Calculated properties

## Ag2S (Cmcm), electrons
HSE06+SOC results
Seebeck coefficient at 600 K (doping 1e+18 per cm³): -502 μV/K
Seebeck coefficient at 600 K (doping 1e+19 per cm³): -308 μV/K
Seebeck coefficient at 600 K (doping 1e+20 per cm³): -142 μV/K
Seebeck coefficient at 600 K (doping 1e+21 per cm³): -73 μV/K

## Sr3CaHf4O12 (Pm), holes
HSE06+SOC results
Seebeck coefficient at 600 K (doping 1e+18 per cm³): 832 μV/K
Seebeck coefficient at 600 K (doping 1e+19 per cm³): 634 μV/K
Seebeck coefficient at 600 K (doping 1e+20 per cm³): 436 μV/K
Seebeck coefficient at 600 K (doping 1e+21 per cm³): 246 μV/K

## Sn2CaF6 (P-1), conduction-band electrons
r2SCAN+SOC results
Seebeck coefficient at 600 K (doping 1e+18 per cm³): -652 μV/K
Seebeck coefficient at 600 K (doping 1e+19 per cm³): -454 μV/K
Seebeck coefficient at 600 K (doping 1e+20 per cm³): -262 μV/K
Seebeck coefficient at 600 K (doping 1e+21 per cm³): -110 μV/K

## Mg4Nb2O9 (P-3c1), electrons
r2SCAN+SOC results
Seebeck coefficient at 600 K (doping 1e+18 per cm³): -658 μV/K
Seebeck coefficient at 600 K (doping 1e+19 per cm³): -460 μV/K
Seebeck coefficient at 600 K (doping 1e+20 per cm³): -267 μV/K

## Ca3V2O8 (R-3m), electrons
HSE06+SOC results
Seebeck coefficient at 600 K (doping 1e+18 per cm³): -760 μV/K
Seebeck coefficient at 600 K (doping 1e+19 per cm³): -561 μV/K
Seebeck coefficient at 600 K (doping 1e+20 per cm³): -364 μV/K
Seebeck coefficient at 600 K (doping 1e+21 per cm³): -170 μV/K

## AgTiVO5 (C2/c), electrons
HSE06+SOC results
Seebeck coefficient at 600 K (doping 1e+18 per cm³): -637 μV/K
Seebeck coefficient at 600 K (doping 1e+19 per cm³): -440 μV/K
Seebeck coefficient at 600 K (doping 1e+20 per cm³): -251 μV/K
Seebeck coefficient at 600 K (doping 1e+21 per cm³): -98 μV/K

## V2AgTlO6 (C2/c), hole carriers
r2SCAN+SOC results
remark: The holes are so heavy that they may hop rather than move in bands, which the calculation assumes
Seebeck coefficient at 600 K (doping 1e+18 per cm³): 836 μV/K
Seebeck coefficient at 600 K (doping 1e+19 per cm³): 638 μV/K
Seebeck coefficient at 600 K (doping 1e+20 per cm³): 439 μV/K
Seebeck coefficient at 600 K (doping 1e+21 per cm³): 238 μV/K

## InCuPt2 (P4/mmm), conduction-band electrons
r2SCAN+SOC results
remark: The undoped crystal's own electrons and holes change the coefficient by 10 μV/K or more up to 10²¹ per cm³ at 300 K, up to 10²¹ at 600 K and up to 10²¹ at 900 K, and the second set's often at heavier doping and lower temperature too. Those values, of which some even have their sign reversed, hang on the overlap, and on giving electrons and holes the same relaxation time
Seebeck coefficient at 600 K (doping 1e+18 per cm³): 1 μV/K
Seebeck coefficient at 600 K (doping 1e+19 per cm³): 1 μV/K
Seebeck coefficient at 600 K (doping 1e+20 per cm³): 1 μV/K
Seebeck coefficient at 600 K (doping 1e+21 per cm³): 1 μV/K

## low-temperature monoclinic BaBiO3 (P21/c), electrons
HSE06+SOC results
Seebeck coefficient at 600 K (doping 1e+18 per cm³): -438 μV/K
Seebeck coefficient at 600 K (doping 1e+19 per cm³): -281 μV/K
Seebeck coefficient at 600 K (doping 1e+20 per cm³): -136 μV/K

## rhombohedral CaC6, hole carriers
r2SCAN+SOC results
remark: The undoped crystal's own electrons and holes change the coefficient by 10 μV/K or more up to 10²¹ per cm³ at 300 K, up to 10²¹ at 600 K and up to 10²¹ at 900 K, and the second set's often at heavier doping and lower temperature too. Those values, of which some even have their sign reversed, hang on the overlap, and on giving electrons and holes the same relaxation time. r2SCAN can close a real gap. HSE06 gives these bands no gap
Seebeck coefficient at 600 K (doping 1e+18 per cm³): -3 μV/K
Seebeck coefficient at 600 K (doping 1e+19 per cm³): -3 μV/K
Seebeck coefficient at 600 K (doping 1e+20 per cm³): -3 μV/K
Seebeck coefficient at 600 K (doping 1e+21 per cm³): -4 μV/K

## lead diselenide (Pa-3), hole carriers
HSE06+SOC results
Seebeck coefficient at 600 K (doping 1e+18 per cm³): 341 μV/K
Seebeck coefficient at 600 K (doping 1e+19 per cm³): 240 μV/K
Seebeck coefficient at 600 K (doping 1e+20 per cm³): 97 μV/K

## CuBaAs (P-6m2), hole carriers
HSE06+SOC results
Seebeck coefficient at 600 K (doping 1e+18 per cm³): 382 μV/K
Seebeck coefficient at 600 K (doping 1e+19 per cm³): 281 μV/K
Seebeck coefficient at 600 K (doping 1e+20 per cm³): 133 μV/K